Computed values

PBE+D3(BJ) predicts that a 2D slab of In6Te3Se2S (Cm) (2 layers) has a cleavage energy of 0.32 J/m2.

r2SCAN+D3(BJ) gives a sheet of NbW3S8 (Cm) (1 layer) a cleavage energy of 0.50 J/m2.

rev-vdW-DF2 predicts that a 2D slab of BN (P-6m2) (3 layers) has a cleavage energy of 0.40 J/m2.

PET-MAD-S 1.6+D3(BJ) (machine-learned potential) predicts that a 2D slab of 3R-MoSSe (1 layer) has a cleavage energy of 0.46 J/m2.

DFT (LDA) gives a sheet of WSeTe (R3m) (1 layer) a cleavage energy of 0.23 J/m2.

r2SCAN+rVV10 gives a 2D slab of WMoTe4 (Cm) (1 layer) a cleavage energy of 0.35 J/m2.

r2SCAN+D3(BJ) gives a 2D slab of α-Bi2Se3 (3 layers) a cleavage energy of 0.32 J/m2.

r2SCAN+D3(BJ) gives a 2D slab of MgSn3O4 (Pmm2) (2 layers) a cleavage energy of 0.45 J/m2.

PBE+D3(BJ) predicts that a sheet of In2Sb2Se3Te3 (Cm) (1 layer) has a cleavage energy of 0.41 J/m2.

PET-OMat-S+D3(BJ) (machine-learned potential) gives a sheet of BiSbSTe2 (R3m) (3 layers) a cleavage energy of 0.42 J/m2.

r2SCAN+D3(BJ) predicts that a sheet of MoTeSe (C2/m) (2 layers) has a cleavage energy of 0.43 J/m2.

PET-MAD-S 1.6+D3(BJ) (machine-learned potential) predicts that a 2D slab of In2Te5 (Cmc2_1) (2 layers) has a cleavage energy of 0.32 J/m2.

rev-vdW-DF2 gives a 2D slab of orthorhombic GeS (3 layers) a cleavage energy of 0.53 J/m2.

PBE+D3(BJ) gives a 2D slab of Bi4SSeTe4 (C2/m) (1 layer) a cleavage energy of 0.42 J/m2.

PBE+D3(BJ) predicts that a sheet of TiSn2Se6 (C2/m) (2 layers) has a cleavage energy of 0.42 J/m2.

CHGNet 0.3.0+D3(BJ) (machine-learned potential) gives a 2D slab of Sb4Se3Te3 (Cm) (2 layers) a cleavage energy of 0.39 J/m2.

PBE+D3(BJ) gives a 2D slab of TaWSe4 (Cm) (1 layer) a cleavage energy of 0.62 J/m2.

vdW-DF2 gives a sheet of 1T-HfS2 (P-3m1) (2 layers) a cleavage energy of 0.29 J/m2.

DFT (LDA) gives a 2D slab of NiSe (P4/nmm) (1 layer) (remark: doubtful) a cleavage energy of 0.71 J/m2.

PBE+D3(BJ) predicts that a 2D slab of HfSeTe (P3m1) (5 layers) has a cleavage energy of 0.45 J/m2.

DFT (LDA) predicts that a 2D slab of GeSb2Te4 (R3m) (1 layer) has a cleavage energy of 0.32 J/m2.

rev-vdW-DF2 gives a 2D slab of GeBiSbS4 (R3m) (1 layer) a cleavage energy of 0.31 J/m2.

DFT (LDA) predicts that a 2D slab of orthorhombic GeSe (4 layers) (remark: doubtful) has a cleavage energy of 0.38 J/m2.

PET-OMat-S+D3(BJ) (machine-learned potential) predicts that a 2D slab of ZrTe5 (Cmcm) (2 layers) has a cleavage energy of 0.34 J/m2.

rVV10 gives a 2D slab of BAs (P6_3/mmc) (2 layers) a cleavage energy of 0.37 J/m2.

PBE+D3(BJ) predicts that a 2D slab of GaTaTe4 (P2/m) (1 layer) has a cleavage energy of 0.53 J/m2.

PBE+D3(BJ) gives a 2D slab of α-TiNBr (Pmmn) (1 layer) a cleavage energy of 0.29 J/m2.

vdW-DF-cx gives a sheet of ScHO2 (Cmc21) (1 layer) a cleavage energy of 1.01 J/m2.

PBE+D3(BJ) predicts that a 2D slab of gamma-In2S3 (P-3m1) (2 layers) has a cleavage energy of 0.32 J/m2.

PBE+D3(BJ) predicts that a sheet of Pt3SSe5 (P31m) (1 layer) has a cleavage energy of 0.63 J/m2.

r2SCAN+D3(BJ) predicts that a sheet of BiSb3S3Te3 (Cm) (2 layers) has a cleavage energy of 0.31 J/m2.

SevenNet-l3i5+D3(BJ) (machine-learned potential) gives a 2D slab of InBiPCl (R3m) (1 layer) a cleavage energy of 0.58 J/m2.